cubic MnV$_{2}$O$_{4}$ / optB88-vdW / conventional cell volume (56 atoms) 604.2 Å³
Na2SeS in P63mc / r2SCAN meta-GGA / unit cell volume 187.2 Å³ / number of formula units Z 2
Ca2HgAs2 in Cmc21 / r2SCAN meta-GGA / cell volume V (Z = 4) 507.2 Å³
Nb3MoRu2 in P4/mmm / GAM / cell volume 97.48 Å³ / number of formula units Z 1
In$_{2}$Si$_{2}$O$_{7}$ in Fd$\bar{3}$m, #227 / GGA-PBE / unit-cell volume (Z = 8) 867.7 Å³
SrV$_{3}$O$_{8}$ in C2/m, #12 / HSE06 hybrid DFT / cell volume V (Z = 2) 342.0 Å³
Pd4Pt3In in C2/m / r2SCAN meta-GGA / unit cell volume 248.8 Å³ / number of formula units Z 2
Mn6O5F7 in C2 / r²SCAN+U / cell volume V (Z = 2) 410.8 Å³ / volume per atom 11.41 Å³
MgCdZnO3 in P21/m / PET-OMAD-S (machine-learned potential) / conventional cell volume (Z = 2) 128.3 Å³
InGaSe$_{3}$ in R$\bar{3}$, #148 / GGA-PBE / cell volume V (hexagonal axes) 733.5 Å³ / number of atoms in the cell 30 / volume per atom 24.45 Å³
ZrTa in Cmmm / GGA-PBEsol / unit cell volume 77.75 Å³ / number of atoms in the cell 4
Li$_{2}$GeF$_{6}$ in P4$_{2}$/mnm, #136 / GGA-PBEsol / cell volume 186.2 Å³ / number of formula units Z 2
BiAsSe$_{3}$ in R3m, #160 / DFT-LDA / unit cell volume (hexagonal axes, Z = 3) 364.0 Å³ / volume per atom 24.27 Å³
Na$_{2}$Au$_{4}$CdS$_{4}$ in Ibam, #72 / vdW-DF-cx / cell volume 958.7 Å³ / number of atoms in the cell 44
FeAu$_{3}$Al$_{6}$ in P3m1, #156 / r2SCAN meta-GGA / unit cell volume 164.4 Å³ / number of atoms in the cell 10
Sc$_{2}$PdAuAg$_{2}$ in Amm2, #38 / SevenNet-l3i5 (machine-learned potential) / cell volume (Z = 2) 222.5 Å³